Simulation summary

[HSE06 hybrid DFT] CuAlSeS (space group No. 33): volume of the conventional unit cell = 325.1 Å³, number of formula units Z = 4, volume per atom = 20.32 Å³
[DFT (PBE)] Ag2MgHfO4 (space group C2/m): unit-cell volume (16 atoms) = 223.7 Å³
[DFT (PBEsol)] chalcopyrite CuAlS2: volume of the conventional unit cell (16 atoms) = 291.0 Å³
[DFT (PBEsol)] Rb3SeO4H (space group No. 215): volume of the conventional unit cell (Z = 1) = 194.7 Å³, volume per atom = 21.64 Å³
[PET-MAD-S 1.6 (machine-learned potential)] KLaI4 (space group No. 123): unit cell volume (Z = 1) = 259.4 Å³
[r2SCAN meta-GGA] ThCo2Ni3 (space group Cmmm): conventional cell volume (12 atoms) = 167.2 Å³
[DFT-LDA] CsCl-type RuSi: conventional cell volume = 24.23 Å³, number of atoms in the cell = 2
[BLYP] SrAg2Se2 (space group P-3m1): unit cell volume = 136.0 Å³, number of formula units Z = 1
[r2SCAN meta-GGA] Mg4NiPd3 (space group No. 166): conventional cell volume (hexagonal axes, Z = 3) = 365.5 Å³, volume per atom = 15.23 Å³
[r2SCAN meta-GGA] Mn2SbTe (space group No. 122): unit cell volume (Z = 4) = 494.7 Å³
[DFT (PBEsol)] Ca2PI (space group No. 166): unit cell volume (hexagonal axes) = 342.4 Å³, number of atoms in the cell = 12
[r2SCAN meta-GGA] CuAlSi2N4 (space group No. 82): unit-cell volume = 156.8 Å³, number of formula units Z = 2, volume per atom = 9.800 Å³